Computed values

We ran HSE06 on Tl2CaCeS4 [P2/m] and found that its calculated least direct gap is 1.51 eV, its calculated band gap with spin-orbit coupling is 1.01 eV and its calculated least direct gap with spin-orbit coupling is 1.39 eV.

When PtNaIO$_{6}$ [P$\bar{3}$1c] is calculated with HSE06, the calculated least direct gap is 3.94 eV, the calculated band gap with spin-orbit coupling is 3.77 eV and the calculated least direct gap with spin-orbit coupling is 3.82 eV.